Simulation summary

[G₀W₀@r2SCAN] Co2AsTe2 (space group P63/mmc): excited-electron lifetime at 2 eV from one-shot GW = 4.5 fs, G0W0 electron inelastic mean free path at 2 eV = 1.8 nm, G0W0 electron inelastic mean free path at 5 eV = 2.3 nm, G0W0 hole lifetime at 2 eV = 3.1 fs, hole λ_inel (2 eV, G₀W₀) = 0.7 nm
[G₀W₀@r2SCAN] HfGeSi (space group Fdd2): excited-electron lifetime at 2 eV from one-shot GW = 15.0 fs, G0W0 electron inelastic mean free path at 2 eV = 9.8 nm, G0W0 electron inelastic mean free path at 5 eV = 1.6 nm, G0W0 hole lifetime at 2 eV = 10.6 fs, hole λ_inel (2 eV, G₀W₀) = 5.2 nm